Simulation summary

## Y2AgZnAs2O2 (P-4m2), at 300 K
DFT-r2SCAN results
remark: metallic, and in good metals electrons carry most of the heat; the lattice part leaves out scattering by electrons, so may be too high
phononic part of the thermal conductivity: 2.1 W/(m K)
isotopically pure lattice thermal conductivity: 2.1 W/(m K)
κph with boundary scattering for 100 nm grains: 1.8 W/(m K)
lattice thermal diffusivity (D_lat): 1.0 mm²/s
CV: 2.10 MJ/(m³ K)
heat-capacity-weighted anharmonic phonon linewidth as a percentage of frequency: 5.7

## half-Heusler PbPdZr, evaluated at temperature T = 300 K
DFT-r2SCAN results
phononic part of the thermal conductivity: 10 W/(m K)
isotopically pure lattice thermal conductivity: 10 W/(m K)
κph with boundary scattering for 100 nm grains: 4.9 W/(m K)
lattice thermal diffusivity (D_lat): 5.6 mm²/s
CV: 1.79 MJ/(m³ K)
heat-capacity-weighted anharmonic phonon linewidth as a percentage of frequency: 0.58

## BaVN2 (Cmce), at 600 K
DFT-r2SCAN results
phonon thermal conductivity along the a axis: 2.2 W/(m K)
lattice contribution to the b-axis thermal conductivity: 0.97 W/(m K)
κL,c: 2.4 W/(m K)

## Ga₄SrO₇ (No. 31), evaluated at temperature T = 300 K
DFT-r2SCAN results
phonon thermal conductivity along the a axis: 1.1 W/(m K)
lattice contribution to the b-axis thermal conductivity: 1.1 W/(m K)
κL,c: 1.3 W/(m K)

## InAsS4 (I-4), at 600 K
r²SCAN+rVV10 results
phonon thermal conductivity along the a axis: 1.1 W/(m K)
lattice contribution to the b-axis thermal conductivity: 1.1 W/(m K)
κL,c: 1.5 W/(m K)

## spinel MnFe2O4 (Fd-3m), at 300 K
r²SCAN+U results
phononic part of the thermal conductivity: 17 W/(m K)
isotopically pure lattice thermal conductivity: 18 W/(m K)
κph with boundary scattering for 100 nm grains: 8.1 W/(m K)
lattice thermal diffusivity (D_lat): 6.0 mm²/s
CV: 2.93 MJ/(m³ K)
heat-capacity-weighted anharmonic phonon linewidth as a percentage of frequency: 1.9

## BiCa₂Ba₂SbO (No. 107), evaluated at temperature T = 300 K
r²SCAN+rVV10 results
phononic part of the thermal conductivity: 2.7 W/(m K)
isotopically pure lattice thermal conductivity: 2.7 W/(m K)
κph with boundary scattering for 100 nm grains: 1.8 W/(m K)
lattice thermal diffusivity (D_lat): 2.1 mm²/s
CV: 1.30 MJ/(m³ K)
heat-capacity-weighted anharmonic phonon linewidth as a percentage of frequency: 3.7

## Mn₄Be₃Ge₃O₁₂S (No. 218), evaluated at temperature T = 600 K
r²SCAN+U results
phononic part of the thermal conductivity: 4.7 W/(m K)
isotopically pure lattice thermal conductivity: 4.8 W/(m K)
κph with boundary scattering for 100 nm grains: 2.9 W/(m K)
lattice thermal diffusivity (D_lat): 1.7 mm²/s
CV: 2.82 MJ/(m³ K)
heat-capacity-weighted anharmonic phonon linewidth as a percentage of frequency: 2.6

## V₂O₅ (No. 12), evaluated at temperature T = 600 K
r²SCAN+rVV10 results
phononic part of the thermal conductivity: 3.9 W/(m K)
isotopically pure lattice thermal conductivity: 3.9 W/(m K)
κph with boundary scattering for 100 nm grains: 3.3 W/(m K)
lattice thermal diffusivity (D_lat): 1.3 mm²/s
CV: 3.00 MJ/(m³ K)
heat-capacity-weighted anharmonic phonon linewidth as a percentage of frequency: 5.7

## AlMnO₃ (No. 2), evaluated at temperature T = 300 K
r²SCAN+U results
phononic part of the thermal conductivity: 18 W/(m K)
isotopically pure lattice thermal conductivity: 18 W/(m K)
κph with boundary scattering for 100 nm grains: 11 W/(m K)
lattice thermal diffusivity (D_lat): 6.0 mm²/s
CV: 3.07 MJ/(m³ K)
heat-capacity-weighted anharmonic phonon linewidth as a percentage of frequency: 1.1

## Tb₂O₂S (No. 164), evaluated at temperature T = 300 K
DFT-r2SCAN results
phononic part of the thermal conductivity: 16 W/(m K)
isotopically pure lattice thermal conductivity: 16 W/(m K)
κph with boundary scattering for 100 nm grains: 8.8 W/(m K)
lattice thermal diffusivity (D_lat): 7.5 mm²/s
CV: 2.11 MJ/(m³ K)
heat-capacity-weighted anharmonic phonon linewidth as a percentage of frequency: 1.1

## pyrite-type RuSe₂, evaluated at temperature T = 300 K
DFT-r2SCAN results
phononic part of the thermal conductivity: 22 W/(m K)
isotopically pure lattice thermal conductivity: 27 W/(m K)
κph with boundary scattering for 100 nm grains: 14 W/(m K)
lattice thermal diffusivity (D_lat): 10 mm²/s
CV: 2.15 MJ/(m³ K)
heat-capacity-weighted anharmonic phonon linewidth as a percentage of frequency: 0.17